Calculated properties

We ran r2SCAN on CaLuSe2 [R-3m] and found that its volume of the unit cell (hexagonal axes, 12 atoms) is 284.5 Å³.
When SrInN (strontium indium nitride) [No. 129] is calculated with r2SCAN, the volume of the unit cell (6 atoms) is 125.1 Å³ and the volume per atom is 20.85 Å³.
We ran r2SCAN on Pt3Cu [Cmmm] and found that its volume of the unit cell is 115.7 Å³, its number of atoms in the cell is 8 and its volume per atom is 14.47 Å³.
We ran r²SCAN+rVV10 on PtTe2 [P63mc] and found that its volume of the unit cell is 158.6 Å³ and its number of atoms in the cell is 6.
When Sr₅Sn₂P₆ (strontium tin phosphide) [No. 55] is calculated with r²SCAN+rVV10, the volume of the unit cell is 695.8 Å³, the number of atoms in the cell is 26 and the volume per atom is 26.76 Å³.
We ran PBEsol on Zr₂CAl MAX phase and found that its volume of the unit cell is 136.5 Å³, its number of formula units Z is 2 and its volume per atom is 17.06 Å³.
When BeZnS₂ (beryllium zinc sulfide) [No. 115] is calculated with PBEsol, the volume of the unit cell (Z = 1) is 66.22 Å³.
When Li3SeH [Pm-3m] is calculated with MS2, the volume of the unit cell (5 atoms) is 60.20 Å³.
We ran r2SCAN on YAu₃Ga₂ intermetallic [No. 12] and found that its volume of the unit cell is 695.5 Å³, its number of formula units Z is 6 and its volume per atom is 19.32 Å³.
We ran PET-MAD-S 1.6 (machine-learned potential) on Sn3Ge2CPb2 [R3m] and found that its volume of the unit cell (hexagonal axes) is 696.2 Å³ and its number of formula units Z is 3.
We ran r2SCAN on Nb [No. 229] and found that its volume of the unit cell (2 atoms) is 36.02 Å³.
When NaLiTaNbO₆ [No. 146] is calculated with SevenNet-0 (machine-learned potential), the volume of the unit cell (hexagonal axes) is 354.4 Å³, the number of atoms in the cell is 30 and the volume per atom is 11.81 Å³.